First-principles data

tetragonal MgRuGe [P4/nmm]
functional: r2SCAN
spectral width of the hyperbolic region: 0.15 eV
C*: 10
CIELAB L*: 77
a*: 1
CIE b*: 10
minimum plasma frequency over polarization directions: 1.21 eV

trigonal SrAl2Si2 [P-3m1]
functional: r²SCAN+rVV10
spectral width of the hyperbolic region: 0.00 eV
C*: 7
CIELAB L*: 72
a*: 1
CIE b*: -6
α_sol (flat surface): 58 %

ThCo2Si2 [I4/mmm]
functional: r2SCAN
spectral width of the hyperbolic region: 0.00 eV
C*: 2
CIELAB L*: 70
a*: -1
CIE b*: -1
minimum plasma frequency over polarization directions: 3.82 eV

tetragonal CaPo6Te2 [P4/nmm]
functional: r2SCAN
spectral width of the hyperbolic region: 0.84 eV
C*: 5
CIELAB L*: 97
a*: -1
CIE b*: 5
minimum plasma frequency over polarization directions: 0.11 eV

Na2LiRhSn4 [P4/mmm]
functional: r²SCAN+rVV10
spectral width of the hyperbolic region: 0.00 eV
C*: 5
CIELAB L*: 79
a*: 2
CIE b*: 4
minimum plasma frequency over polarization directions: 3.52 eV

cubic ScVPt6 [Fm-3m]
functional: r2SCAN
spectral width of the hyperbolic region: 0.00 eV
C*: 3
CIELAB L*: 81
a*: 0.00
CIE b*: -3
minimum plasma frequency over polarization directions: 4.29 eV

BaNi2Ge2 [I4/mmm]
functional: r2SCAN
spectral width of the hyperbolic region: 0.00 eV
C*: 11
CIELAB L*: 71
a*: 9
CIE b*: 6
minimum plasma frequency over polarization directions: 3.25 eV

NbW3Te6Se2 [Pmm2]
functional: r²SCAN+rVV10
spectral width of the hyperbolic region: 0.01 eV
C*: 4
CIELAB L*: 71
a*: -1
CIE b*: 3
minimum plasma frequency over polarization directions: 0.46 eV

cubic AuGa4 [Im-3m]
functional: r2SCAN
spectral width of the hyperbolic region: 0.00 eV
C*: 1
CIELAB L*: 93
a*: -1
CIE b*: 0.00
minimum plasma frequency over polarization directions: 8.47 eV

rhombohedral RbSn2Sb2 [R-3m]
functional: r²SCAN+rVV10
spectral width of the hyperbolic region: 0.01 eV
C*: 10
CIELAB L*: 70
a*: 4
CIE b*: -9
minimum plasma frequency over polarization directions: 1.40 eV

orthorhombic BiThTe [Immm]
functional: r²SCAN+rVV10
spectral width of the hyperbolic region: 0.00 eV
C*: 5
CIELAB L*: 70
a*: -4
CIE b*: -1
α_sol (flat surface): 55 %

orthorhombic BaHg2 [Imma]
functional: r²SCAN+rVV10
spectral width of the hyperbolic region: 0.00 eV
C*: 8
CIELAB L*: 79
a*: 0.00
CIE b*: 8
minimum plasma frequency over polarization directions: 3.07 eV

rhombohedral Cd7Sb2 [R-3m]
functional: r²SCAN+rVV10
spectral width of the hyperbolic region: 0.00 eV
C*: 1
CIELAB L*: 92
a*: 0.00
CIE b*: 1
minimum plasma frequency over polarization directions: 5.88 eV

cubic PtInSn [F-43m]
functional: r2SCAN
spectral width of the hyperbolic region: 0.00 eV
C*: 7
CIELAB L*: 75
a*: -1
CIE b*: -7
minimum plasma frequency over polarization directions: 6.79 eV

ZrWTc2 [Fm-3m]
functional: r2SCAN
spectral width of the hyperbolic region: 0.00 eV
C*: 2
CIELAB L*: 84
a*: 1
CIE b*: 2
minimum plasma frequency over polarization directions: 4.12 eV

trigonal ordered AgTe1.5Se0.5 [P-3m1]
functional: r²SCAN+rVV10
spectral width of the hyperbolic region: 0.00 eV
C*: 2
CIELAB L*: 91
a*: 0.00
CIE b*: -2
minimum plasma frequency over polarization directions: 2.76 eV